Simulation summary

YCu3Cr4O12 (space group Im-3) (element: O, hole: whole) was studied in r2SCAN+U, with a whole hole, where its first-peak cross-section in the oxygen K-edge XAS calculated with r2SCAN+U equals 0.27 Mb.